Calculated properties

According to r2SCAN+rVV10, orthorhombic Rb2LiSb [Cmcm] has a unit cell volume (Z = 4) of 618.2 Å³.

At the PET-OMat-S (machine-learned potential) level, Fe2PdMnCo5 [Cm] shows a unit cell volume (18 atoms) of 197.2 Å³.

At the PBE+D3(BJ) level, hexagonal TiMoS4 [P-6m2] shows a unit cell volume of 106.4 Å³, a number of atoms in the cell of 6 and a volume per atom of 17.73 Å³.

At the MS2 level, cubic LiScPtSn [F-43m] shows a unit cell volume of 269.5 Å³ and a number of formula units Z of 4.